Task: estimate the r2SCAN result for TiIrIn (C2/m).
Answer: states at the Fermi level per eV per atom of its element (Ti 3d) 0.72, states at the Fermi level per eV per atom of its element (Ir 5d) 0.31, states at the Fermi level per eV per atom of its element (In 5s) 0.10 and states at the Fermi level per eV per atom of its element (In 5p) 0.45